Calculated properties

formula; symmetry; system; method; bulk modulus K [GPa]
α-Zn2P2O7; C2/c; -; r2SCAN meta-GGA; 110
Pd3S8; R-3; -; r2SCAN meta-GGA; 76
As2CaGa2; R-3m; -; r2SCAN meta-GGA; 62
Ba5In4S7Te4; Imm2; -; r²SCAN+rVV10; 37
Ag2CaLa; Fm-3m; -; r2SCAN meta-GGA; 50
As3Ga4LiPb; P-43m; -; r2SCAN meta-GGA; 54
CaHfN2; R-3m; -; r²SCAN+rVV10; 185
ordered Ba0.5Sr0.5SO4; P-3m1; -; r2SCAN meta-GGA; 53
Hf2Nb7; C2/m; -; PET-OMat-S (machine-learned potential); 143
ordered Ta0.5Nb0.5As0.25P0.75; Cm; -; DFT (PBEsol); 204
Ru4Ga3Ge; Pmmm; -; r2SCAN meta-GGA; 226
CoPtRu6Si8; Pm; -; MACE-MPA-0 (machine-learned potential); 195
CaLaMg2Sn2; P-3m1; -; r2SCAN meta-GGA; 49
Zr3SiO8; I-42m; -; r2SCAN meta-GGA; 228
CaPtO3; Cmcm; -; r2SCAN meta-GGA; 170
Rh5ScY4; P4/mmm; -; r2SCAN meta-GGA; 122
NiSnTc6; P-6m2; -; DFT (PBEsol); 276
RbGaAsH; P63mc; on the lattice of RbAlAsH; HSE06 hybrid DFT; 34
AgC2S2O6F6 (silver(II) triflate); P-1; -; r²SCAN+rVV10; 17
MgMnMo2N4; P2/c; -; r2SCAN meta-GGA; 255
Ag3Bi3S8Ti; R-3m; -; r2SCAN meta-GGA; 61
Ti4AgCdC2; P-6m2; -; r2SCAN meta-GGA; 128
α-potassium alanate; -; -; r2SCAN meta-GGA; 13
Ge2HfO8Si; Pmmm; -; DFT (PBEsol); 243
Al2Au2Cd2Sr; R-3m; -; HSE06 hybrid DFT; 63
AgAuSc; P4/mmm; -; PET-OMAD-S (machine-learned potential); 114
Al3CoNi2; P-3m1; -; DFT (PBEsol); 179
GaNa3P4Sr3; P63mc; -; r2SCAN meta-GGA; 40
Ga8Sr3; Immm; -; r2SCAN meta-GGA; 51
As4CoRh3; Pm; -; r2SCAN meta-GGA; 160
Ca3F2Nb4O12; R-3m; -; r2SCAN meta-GGA; 135
AgAsGa2S2; Cmc21; -; r2SCAN meta-GGA; 67